Computed values

formula & symmetry & functional & remark & result \\
\hline
rhombohedral intermetallic LuCo$_3$ & No. 166 & r2SCAN & - & unit-cell volume (hexagonal axes) 509.0 Å³; number of formula units Z 9; volume per atom 14.14 Å³ \\
monoclinic tungsten molybdenum oxide (WMoO$_6$) & No. 4 & PBEsol & - & unit cell volume 223.0 Å³; number of formula units Z 2; volume per atom 13.94 Å³ \\
orthorhombic Ca$_2$Sr$_2$Ba$_2$H$_7$Cl$_4$F & No. 49 & r2SCAN & - & unit-cell volume 679.7 Å³; number of formula units Z 2; volume per atom 18.88 Å³ \\
Zn2PbO4 & Cmmm & r2SCAN & - & unit cell volume 176.8 Å³; number of atoms in the cell 14 \\
InGa2Sb3 & P3m1 & PBEsol & - & volume of the conventional unit cell (12 atoms) 367.1 Å³ \\
orthorhombic intermetallic Fe$_3$Ni & No. 65 & PBEsol & - & unit cell volume (8 atoms) 86.94 Å³; volume per atom 10.87 Å³ \\
triclinic ordered SrSi$_{1.5}$Ge$_{0.5}$O$_5$ & No. 2 & MACE-MPA-0 (machine-learned potential) & - & unit cell volume (16 atoms) 182.5 Å³ \\
monoclinic AsSb$_3$SeTe$_5$ & No. 8 & PBE+D3(BJ) & - & cell volume V (Z = 2) 585.0 Å³; volume per atom 29.25 Å³ \\
tetragonal intermetallic CoNiIr$_4$ & No. 123 & HSE06 & doubtful & cell volume V 81.21 Å³; number of atoms in the cell 6; volume per atom 13.53 Å³ \\
tetragonal strontium aluminum zirconium oxide (SrAl$_2$ZrO$_6$) & No. 121 & LDA & - & volume of the conventional unit cell (20 atoms) 196.8 Å³ \\
monoclinic cadmium mercury zinc selenide (CdHgZn$_2$Se$_4$) & No. 8 & Stillinger-Weber (force field) & - & unit cell volume 403.3 Å³; number of formula units Z 2 \\
cubic zirconium ditelluride (ZrTe$_2$) & No. 205 & PBEsol & - & unit cell volume (12 atoms) 351.8 Å³ \\
orthorhombic ZnHg$_4$Se$_2$Te$_3$ & No. 44 & PBEsol & - & unit cell volume 614.8 Å³; number of formula units Z 2; volume per atom 30.74 Å³ \\
trigonal ordered Al$_{0.875}$In$_{0.125}$As & No. 164 & r2SCAN & - & unit cell volume (16 atoms) 300.3 Å³ \\
BAs & Fm-3m & GFN1-xTB (tight binding) & - & unit cell volume (Z = 4) 91.95 Å³ \\
Nb2Zn & I4/mmm & MS-PBEl & - & volume of the conventional unit cell (Z = 2) 99.71 Å³; volume per atom 16.62 Å³ \\
TlAuI2 & I4/mcm & HSE06 & - & unit cell volume 645.4 Å³; number of formula units Z 4; volume per atom 40.34 Å³ \\
tetragonal sodium indium tin telluride (NaInSnTe$_4$) & No. 82 & PBEsol & - & cell volume V 514.2 Å³; number of atoms in the cell 14 \\
HfTiO4 & P2/c & r2SCAN & - & volume of the unit cell (36 atoms) 397.8 Å³ \\
hexagonal intermetallic NiFe & No. 187 & PET-OMat-S (machine-learned potential) & - & volume of the unit cell (Z = 1) 20.76 Å³; volume per atom 10.38 Å³ \\
C14H20MnN2O10 & P-1 & HSE06+D3(BJ) & - & volume of the conventional unit cell 426.8 Å³; number of atoms in the cell 47; volume per atom 9.082 Å³ \\
rhombohedral strontium yttrium oxide (Sr$_3$Y$_4$O$_9$) & No. 146 & PBEsol & - & unit-cell volume (hexagonal axes) 760.4 Å³; number of formula units Z 3 \\
hexagonal scandium cobalt silicide (ScCoSi) & No. 194 & r2SCAN & - & cell volume V 88.08 Å³; number of formula units Z 2 \\
orthorhombic scandium gallium telluride (ScGaTe$_3$) & No. 36 & r2SCAN & - & volume of the unit cell 648.4 Å³; number of atoms in the cell 20; volume per atom 32.42 Å³ \\